formula; symmetry; case; method; result
ordered ZnSe₀.₅S₀.₅; P4̄m2, tetragonal; temperature: 300; HSE06; "κ_L along c at 300 K (HSE06, phonon BTE) 16.53 W m⁻¹ K⁻¹; HSE06 isotope effect P = κ_pure/κ_nat − 1 on the lattice thermal conductivity at 300 K 5.0 %"
CaAs2O6; P63/mcm; temperature: 300; HSE06; κ_L along c at 300 K (HSE06, phonon BTE) 8.05 W m⁻¹ K⁻¹